DFT results

| Formula | Theory | Remark | Result | measured |
|---|---|---|---|---|
| orthorhombic Mg2SiO4(101)/orthorhombic Zn2SnO4(011) [spinel (111)], coincidence cell 2 | r2SCAN+rVV10 with HSE06 band edges | - | valence band offset Ev(film) − Ev(substrate) 0.199 eV; conduction band offset Ec(film) − Ec(substrate) 4.16 eV | - |
| cubic RbCl(100)/tetragonal Ba3SiO5(001) | r2SCAN+rVV10 with HSE06 band edges | - | valence band offset Ev(film) − Ev(substrate) -3.32 eV; conduction band offset Ec(film) − Ec(substrate) -1.97 eV | - |
| zircon-type TaBO4(110)/γ-Bi2MoO6(110) | r2SCAN+rVV10 with HSE06 band edges | - | valence band offset Ev(film) − Ev(substrate) -0.787 eV; conduction band offset Ec(film) − Ec(substrate) 1.46 eV | - |
| P-4m2 InGaSb2(100) [zincblende (110)] on P63/mmc MoSe2(0001) | r2SCAN+rVV10 with HSE06 band edges | - | valence band offset Ev(film) − Ev(substrate) 0.84 eV; conduction band offset Ec(film) − Ec(substrate) -0.45 eV | - |
| α-CdP2(010)/cubic Sc2O3(100) | r2SCAN+rVV10 with HSE06 band edges | - | valence band offset Ev(film) − Ev(substrate) 3.12 eV; conduction band offset Ec(film) − Ec(substrate) -0.45 eV | - |
| orthorhombic AlInN2(010) [wurtzite (10-10)]/γ-Li3PO4(101) | r2SCAN+rVV10 with HSE06 band edges | - | valence band offset Ev(film) − Ev(substrate) 2.31 eV; conduction band offset Ec(film) − Ec(substrate) -3.14 eV | - |
| hexagonal SrCuAs(10-12)/tetragonal AlInAs2(100) [zincblende (110)] | r2SCAN+rVV10 with HSE06 band edges | - | valence band offset Ev(film) − Ev(substrate) 0.816 eV; conduction band offset Ec(film) − Ec(substrate) -0.0572 eV | - |
| I-42d ZnGeAs2(110) on P-4m2 InGaP2(100) [zincblende (110)] | r2SCAN+rVV10 with dielectric-dependent hybrid r2SCAN band edges | not checked against measurements | valence band offset Ev(film) − Ev(substrate) 0.49 eV; conduction band offset Ec(film) − Ec(substrate) -0.43 eV | - |
| orthorhombic GeS(100)/hexagonal BeO(10-10) | r2SCAN+rVV10 with HSE06 band edges | - | valence band offset Ev(film) − Ev(substrate) 3.87 eV; conduction band offset Ec(film) − Ec(substrate) -4.03 eV | - |
| P63/mmc MoS2(0001) on Pbam Bi2Al4O9(010) | r2SCAN+rVV10 with HSE06 band edges | - | valence band offset Ev(film) − Ev(substrate) 0.761 eV; conduction band offset Ec(film) − Ec(substrate) -1.65 eV | - |
| rhombohedral AlF3(10-14)/cubic SiGe(110) | r2SCAN+rVV10 with HSE06 band edges | - | valence band offset Ev(film) − Ev(substrate) -7.74 eV; conduction band offset Ec(film) − Ec(substrate) 2.00 eV | - |
| P3121 Te(10-10) on Imma MgB7(011) | r2SCAN+rVV10 with HSE06 band edges | - | valence band offset Ev(film) − Ev(substrate) 0.72 eV; conduction band offset Ec(film) − Ec(substrate) -1.02 eV | - |
| fluorite CaF2(110)/orthorhombic CaBr2(110) | r2SCAN+rVV10 with HSE06 band edges | - | valence band offset Ev(film) − Ev(substrate) -0.86 eV; conduction band offset Ec(film) − Ec(substrate) 2.75 eV | - |
| monoclinic Te2O5(100)/rhombohedral NaTmS2(0001) | r2SCAN+rVV10 with HSE06 band edges | 4f levels left out | valence band offset Ev(film) − Ev(substrate) -0.885 eV; conduction band offset Ec(film) − Ec(substrate) -0.717 eV | - |
| I-42d CuInS2(110) on I-42d ZnSnP2(110) | r2SCAN+rVV10 with HSE06 band edges | not checked against measurements | valence band offset Ev(film) − Ev(substrate) -0.18 eV; conduction band offset Ec(film) − Ec(substrate) -0.70 eV | - |
| F-43m CdS(110) on P-4m2 InGaAs2(100) [zincblende (110)] | r2SCAN+rVV10 with HSE06 band edges | not checked against measurements | valence band offset Ev(film) − Ev(substrate) -1.42 eV; conduction band offset Ec(film) − Ec(substrate) 0.13 eV | - |
| rhombohedral Y6WO12(10-11)/tetragonal SrAu2O4(110) | r2SCAN+rVV10 with HSE06 band edges | - | valence band offset Ev(film) − Ev(substrate) -0.64 eV; conduction band offset Ec(film) − Ec(substrate) 0.65 eV | - |
| zircon-type NbBO4(110)/TiO2(101) (P4_2/mnm) | r2SCAN+rVV10 with HSE06 band edges | - | valence band offset Ev(film) − Ev(substrate) -0.345 eV; conduction band offset Ec(film) − Ec(substrate) 0.583 eV | - |
| cubic Si(111)/trigonal Pr2O3(0001), coincidence cell 2 | r2SCAN+rVV10 with HSE06 band edges | 4f levels left out | valence band offset Ev(film) − Ev(substrate) 2.14 eV; conduction band offset Ec(film) − Ec(substrate) -1.94 eV | the interface of Si with Pr2O3: valence band offset = 1.1 eV (in size, film, epitaxial on Si(001), approximate value), conduction band offset = 1.1 eV (Pr2O3's edge is the higher) |
| R-3m LiRhO2(10-14) on F-43m GaAs(110) | r2SCAN+rVV10 with HSE06 band edges | - | valence band offset Ev(film) − Ev(substrate) -0.930 eV; conduction band offset Ec(film) − Ec(substrate) 1.15 eV | - |
| monoclinic Ag2SiS3(001)/cubic BaZrO3(100) | r2SCAN+rVV10 with HSE06 band edges | - | valence band offset Ev(film) − Ev(substrate) 1.70 eV; conduction band offset Ec(film) − Ec(substrate) -0.47 eV | - |
| antifluorite Li2O(111)/rhombohedral GeSb2Te4(0001) | r2SCAN+rVV10 with HSE06 band edges | - | valence band offset Ev(film) − Ev(substrate) -0.85 eV | - |
| wurtz-stannite AgCd2GaS4(010)/trigonal SrMg2As2(10-11) | r2SCAN+rVV10 with HSE06 band edges | - | valence band offset Ev(film) − Ev(substrate) -0.89 eV; conduction band offset Ec(film) − Ec(substrate) -0.53 eV | - |
| cubic CdS(110)/tetragonal MgF2(110) | r2SCAN+rVV10 with HSE06 band edges | - | valence band offset Ev(film) − Ev(substrate) 4.97 eV; conduction band offset Ec(film) − Ec(substrate) -2.55 eV | - |